Within r²SCAN, ordered Zr<sub>0.5</sub>Ti<sub>0.5</sub>CrFe (Cm, no. 8) is found to have a Bader partial charge averaged over Zr sites of 1.25 e, a Bader partial charge averaged over Ti sites of 1.25 e, a Bader partial charge averaged over Cr sites of -0.38 e and a Bader partial charge averaged over Fe sites of -0.87 e.

Within r2SCAN+rVV10, Tl4RhSbCl12 (P4/mmm) is found to have a Bader partial charge averaged over Tl sites of 0.78 e, a Bader partial charge averaged over Rh sites of 1.01 e, a Bader partial charge averaged over Sb sites of 2.34 e and a Bader partial charge averaged over Cl sites of -0.54 e.

Within r²SCAN, Y2RhIr (P4/mmm) is found to have a Bader partial charge averaged over Y sites of 1.65 e, a Bader partial charge averaged over Rh sites of -1.45 e and a Bader partial charge averaged over Ir sites of -1.86 e.

Within r2SCAN+U, Tl2ZnFeF6 (Immm) is found to have a Bader partial charge averaged over Tl sites of 0.89 e, a Bader partial charge averaged over Zn sites of 1.52 e, a Bader partial charge averaged over Fe sites of 1.60 e and a Bader partial charge averaged over F sites of -0.81 e.

Within r²SCAN, TiW<sub>2</sub>Mn (F-43m, no. 216) is found to have a Bader partial charge averaged over Ti sites of 1.27 e, a Bader partial charge averaged over W sites of -0.59 e and a Bader partial charge averaged over Mn sites of -0.08 e.

Within r²SCAN, Cu2BSe3 (Cmc21) is found to have a Bader partial charge averaged over Cu sites of 0.46 e, a Bader partial charge averaged over B sites of 0.77 e and a Bader partial charge averaged over Se sites of -0.56 e.

Na<sub>5</sub>Ti<sub>2</sub>S<sub>6</sub> (C2/c, no. 15) was studied in r²SCAN, where its Bader partial charge averaged over Na sites equals 0.87 e, its Bader partial charge averaged over Ti sites equals 1.70 e and its Bader partial charge averaged over S sites equals -1.29 e.

Within r²SCAN, CoPdGe<sub>2</sub> (Pmc2<sub>1</sub>, no. 26) is found to have a Bader partial charge averaged over Co sites of -0.09 e, a Bader partial charge averaged over Pd sites of -0.39 e and a Bader partial charge averaged over Ge sites of 0.24 e.

TaPo<sub>2</sub>Cl<sub>6</sub> (P-1, no. 2) was studied in r2SCAN+rVV10, where its Bader partial charge averaged over Ta sites equals 2.60 e, its Bader partial charge averaged over Po sites equals 0.43 e and its Bader partial charge averaged over Cl sites equals -0.58 e.

BaPt<sub>2</sub>AlSn (P2<sub>1</sub>/m, no. 11) was studied in r²SCAN, where its Bader partial charge averaged over Ba sites equals 1.29 e, its Bader partial charge averaged over Pt sites equals -1.73 e, its Bader partial charge averaged over Al sites equals 1.66 e and its Bader partial charge averaged over Sn sites equals 0.51 e.

K<sub>2</sub>NpO<sub>2</sub>Br<sub>4</sub> (C2/m, no. 12) was studied in r2SCAN+U, where its Bader partial charge averaged over K sites equals 0.88 e, its Bader partial charge averaged over Np sites equals 2.63 e, its Bader partial charge averaged over O sites equals -0.86 e and its Bader partial charge averaged over Br sites equals -0.67 e.

Within r²SCAN, CaAg<sub>2</sub>Au<sub>4</sub>Al (R-3m, no. 166) is found to have a Bader partial charge averaged over Ca sites of 1.42 e, a Bader partial charge averaged over Ag sites of 0.06 e, a Bader partial charge averaged over Au sites of -0.84 e and a Bader partial charge averaged over Al sites of 1.82 e.

TiNiZnIn (F-43m, no. 216) was studied in r²SCAN, where its Bader partial charge averaged over Ti sites equals 1.25 e, its Bader partial charge averaged over Ni sites equals -0.87 e, its Bader partial charge averaged over Zn sites equals -0.37 e and its Bader partial charge averaged over In sites equals -0.01 e.

Within r²SCAN, Y<sub>4</sub>PdCu<sub>3</sub> (Pmm2, no. 25) is found to have a Bader partial charge averaged over Y sites of 1.54 e, a Bader partial charge averaged over Pd sites of -1.81 e and a Bader partial charge averaged over Cu sites of -1.45 e.

Mn2(HPO3)F2 (Pnma) was studied in r2SCAN+U, where its Bader partial charge averaged over Mn sites equals 1.63 e, its Bader partial charge averaged over H sites equals -0.57 e, its Bader partial charge averaged over P sites equals 3.66 e, its Bader partial charge averaged over O sites equals -1.56 e and its Bader partial charge averaged over F sites equals -0.84 e.

Fr<sub>2</sub>NaEuBr<sub>6</sub> (Fm-3m, no. 225) was studied in r2SCAN+rVV10, where its Bader partial charge averaged over Fr sites equals 0.87 e, its Bader partial charge averaged over Na sites equals 0.87 e, its Bader partial charge averaged over Eu sites equals 1.86 e and its Bader partial charge averaged over Br sites equals -0.75 e.